Q: What does DFT-r2SCAN give for a random alloy of Ga0.938Mo0.062N (space group P63mc)?
A: The mixing energy is 50.9 meV/atom, the interaction parameter is 1.737 eV per shared site, the density is 6.16 g/cm³ and the volume above Vegard's law is 0.9 %.

Q: What does DFT-r2SCAN give for a random alloy of Sc$_{5}$Ge$_{2.25}$Si$_{0.75}$ (space group P6$_{3}$/mcm)?
A: The mixing energy is -0.2 meV/atom, the interaction parameter is -0.002 eV per shared site, the density is 4.25 g/cm³ and the volume above Vegard's law is 0.0 %.

Q: What does DFT-r2SCAN give for a random alloy of TiCu0.5Ir0.5Si (space group Pnma)?
A: The mixing energy is -2.2 meV/atom, the interaction parameter is -0.027 eV per shared site, the density is 8.03 g/cm³ and the volume above Vegard's law is 0.2 %.

Q: What does DFT-r2SCAN give for a random alloy of Sn$_{0.881}$S$_{0.119}$O$_{2}$ (space group P4$_{2}$/mnm)?
A: The mixing energy is -41.9 meV/atom, the interaction parameter is -1.197 eV per shared site, the density is 6.37 g/cm³ and the volume above Vegard's law is 2.8 %.

Q: What does DFT-r2SCAN give for a random alloy of Ca0.746La0.254 (space group Fm-3m)?
A: The mixing energy is 60.4 meV/atom, the interaction parameter is 0.319 eV per shared site, the density is 2.60 g/cm³ and the volume above Vegard's law is 0.3 %.

Q: What does DFT-r2SCAN give for a random alloy of LaLu$_{0.5}$Rh$_{0.5}$O$_{3}$ (space group Pnma)?
A: The mixing energy is 15.9 meV/atom, the interaction parameter is 0.318 eV per shared site, the density is 8.00 g/cm³ and the volume above Vegard's law is -0.2 %.

Task: estimate the DFT-r2SCAN result for a random alloy of Ir0.746Pd0.254 (space group Fm-3m).
Answer: mixing energy 86.8 meV/atom, interaction parameter 0.458 eV per shared site, net spin moment 0.00 μB/atom, density 19.73 g/cm³ and volume above Vegard's law -0.4 %

Task: estimate the DFT-r2SCAN result for a random alloy of Ba$_{0.9}$Ca$_{0.1}$WO$_{4}$ (space group I4$_{1}$/a).
Answer: mixing energy 8.0 meV/atom, interaction parameter 0.535 eV per shared site, density 6.32 g/cm³ and volume above Vegard's law 0.1 %

Task: estimate the DFT-r2SCAN result for a random alloy of IrAlSc (Sc fraction 0.767) (space group Pm$\bar{3}$m).
Answer: mixing energy 16.4 meV/atom, interaction parameter 0.183 eV per shared site, density 12.25 g/cm³ and volume above Vegard's law 0.0 %

Q: What does DFT-r2SCAN give for a random alloy of (Y$_{0.875}$Gd$_{0.125}$)$_{2}$O$_{3}$ (space group Ia$\bar{3}$)?
A: The mixing energy is 1.2 meV/atom, the interaction parameter is 0.027 eV per shared site, the net spin moment is 0.00 μB/atom, the density is 5.37 g/cm³ and the volume above Vegard's law is 0.0 %.

Q: What does r2SCAN+U give for a random alloy of Ca(V$_{0.75}$Sc$_{0.25}$)$_{2}$O$_{4}$ (space group P2$_{1}$/c)?
A: The mixing energy is 8.8 meV/atom, the interaction parameter is 0.165 eV per shared site, the density is 4.43 g/cm³ and the volume above Vegard's law is 0.1 %.

Q: What does DFT-r2SCAN give for a random alloy of Co$_{0.25}$Cr$_{0.75}$Si (space group P2$_{1}$3)?
A: The mixing energy is 37.3 meV/atom, the interaction parameter is 0.398 eV per shared site, the net spin moment is 0.09 μB/atom, the density is 5.74 g/cm³ and the volume above Vegard's law is -0.2 %.